Simulation summary

Ba<sub>3</sub>Ir<sub>4</sub>Ge<sub>4</sub> (barium iridium germanide) [I-43m] was studied in r2SCAN, where its cell volume V (22 atoms) equals 486.4 Å³.

Within r²SCAN+D4, Lu<sub>2</sub>TaS<sub>6</sub> (lutetium tantalum sulfide) [P-31m] is found to have a unit-cell volume of 205.5 Å³ and a number of formula units Z of 1.

CrPt<sub>2</sub> intermetallic [I4/mmm] was studied in SevenNet-0 (machine-learned potential), where its conventional cell volume equals 84.69 Å³ and its number of atoms in the cell equals 6.

Within r²SCAN+rVV10, Cs<sub>5</sub>AlH<sub>8</sub> (cesium aluminum hydride) [I-4] is found to have a conventional cell volume of 793.0 Å³ and a number of formula units Z of 2.

FrCoF<sub>6</sub> (francium cobalt fluoride) [R-3] was studied in PBEsol (remark: doubtful: two programs disagree under PBEsol), where its conventional cell volume (hexagonal axes, Z = 3) equals 411.3 Å³ and its volume per atom equals 17.14 Å³.

Within HISS, TaNb2Ag6In3 [Cmmm] is found to have a volume of the unit cell of 443.6 Å³ and a number of formula units Z of 2.

Within HSE06, Br1 Mo1 O4 Pr1 [C2/m] is found to have a unit-cell volume of 1095 Å³ and a number of formula units Z of 8.

Within SevenNet-0 (machine-learned potential), BaNaAuF<sub>6</sub> (barium sodium gold fluoride) [C2] is found to have a volume of the conventional unit cell (18 atoms) of 338.5 Å³.

As1 Ca1 Te1 Y1 [P2<sub>1</sub>/m] was studied in PBE, where its volume of the conventional unit cell equals 228.6 Å³, its number of formula units Z equals 2 and its volume per atom equals 28.57 Å³.

OsB (osmium boride) [P-6m2] was studied in BLYP, where its conventional cell volume equals 21.95 Å³ and its number of formula units Z equals 1.

Within HSE06, stannite Ag<sub>2</sub>CdGeSe<sub>4</sub> is found to have a cell volume V of 426.4 Å³ and a number of formula units Z of 2.

Within PET-OMat-S (machine-learned potential), Rb<sub>2</sub>KInBr<sub>4</sub> (rubidium potassium indium bromide) [P2/m] is found to have a unit cell volume of 323.7 Å³ and a number of formula units Z of 1.

Within PBEsol, Cd1 Mg2 S2 Se2 Zn1 [Amm2] is found to have a cell volume of 381.8 Å³ and a number of formula units Z of 2.

Within r²SCAN+rVV10, C7H6BNO2 [Fdd2] is found to have a volume of the unit cell of 2579 Å³ and a number of atoms in the cell of 272.

Within r²SCAN+rVV10, Rb<sub>4</sub>V<sub>2</sub>O<sub>7</sub> (rubidium vanadium oxide) [C2/m] is found to have a cell volume V (Z = 2) of 486.2 Å³.

Ca9 H18 O17 Te1 [R3m] was studied in r²SCAN+rVV10, where its unit cell volume (hexagonal axes) equals 1589 Å³ and its number of atoms in the cell equals 135.

Within r2SCAN, La2NiIn [Cmcm] is found to have a volume of the conventional unit cell (16 atoms) of 434.9 Å³.

MgNi<sub>2</sub>O<sub>4</sub> (magnesium nickel oxide) [Fd-3m] was studied in MACE-MPA-0 (machine-learned potential), where its unit cell volume equals 580.5 Å³ and its number of atoms in the cell equals 56.

As2 Mo2 O1 [R-3m] was studied in r2SCAN, where its unit cell volume (hexagonal axes) equals 299.7 Å³ and its number of formula units Z equals 3.

Within PBEsol, Cl4 Cs1 F2 K1 Mn1 [I-4m2] is found to have a conventional cell volume (Z = 2) of 450.4 Å³.

Sn<sub>3</sub>S<sub>13</sub> (tin sulfide) [P2<sub>1</sub>/m] was studied in r²SCAN+rVV10, where its unit cell volume (Z = 4) equals 1574 Å³ and its volume per atom equals 24.60 Å³.

As4 Be2 Ge1 Si1 [I-4] was studied in r2SCAN, where its volume of the conventional unit cell (16 atoms) equals 309.6 Å³ and its volume per atom equals 19.35 Å³.

Within r2SCAN, Zr2Pd3Zn2 [C2/m] is found to have a volume of the unit cell (14 atoms) of 238.1 Å³ and a volume per atom of 17.01 Å³.

Pt<sub>2</sub>Te (platinum telluride) [P6<sub>3</sub>/mmc] was studied in r2SCAN, where its unit-cell volume equals 117.3 Å³, its number of atoms in the cell equals 6 and its volume per atom equals 19.55 Å³.

Sc<sub>4</sub>AlN<sub>5</sub> (scandium aluminum nitride) [Immm] was studied in PET-OMAD-S (machine-learned potential), where its cell volume V (20 atoms) equals 212.3 Å³ and its volume per atom equals 10.62 Å³.

Ru3Pt5Al8 [Pm-3m] was studied in LDA, where its unit cell volume (16 atoms) equals 214.7 Å³ and its volume per atom equals 13.42 Å³.

Cu2 Se3 Si1 [Cc] was studied in r2SCAN, where its unit cell volume equals 496.1 Å³ and its number of formula units Z equals 4.

Within r2SCAN, Ca3Cu4Ga2 [C2/m] is found to have a unit cell volume of 354.4 Å³ and a number of formula units Z of 2.

Within PBE, Ge1 O8 Si1 Zr2 [I-4] is found to have a conventional cell volume of 251.3 Å³, a number of formula units Z of 2 and a volume per atom of 10.47 Å³.

Within PBEsol, Ba<sub>2</sub>Bi<sub>2</sub>O<sub>5</sub> (barium bismuth oxide) [P2<sub>1</sub>/c] is found to have a unit-cell volume (18 atoms) of 335.1 Å³ and a volume per atom of 18.62 Å³.

Within PW91, SrZrN<sub>2</sub> (strontium zirconium nitride) [R-3m] is found to have a unit cell volume (hexagonal axes) of 175.6 Å³ and a number of atoms in the cell of 12.

Within PBEsol, Ta<sub>7</sub>Al intermetallic [Im-3m] is found to have a cell volume of 278.1 Å³, a number of formula units Z of 2 and a volume per atom of 17.38 Å³.